Simulation summary

At the r²SCAN level, Zr3Pd4P3 (Pnma) shows a plasma frequency of 1.70 eV, a rms Fermi velocity of 1.95 ×10⁵ m/s, a resistivity times mean free path of 36.5 ×10⁻¹⁶ Ω m², a lowest plasma frequency of 1.39 eV, a highest plasma frequency of 1.91 eV and a resistivity times mean free path along best axis of 27.4 ×10⁻¹⁶ Ω m². According to r²SCAN, MgCrSn4 (I4/mcm) has a nearest neighbours (Cr–Sn) of 2.93 Å and a nearest neighbours (Mg–Cr) of 2.93 Å.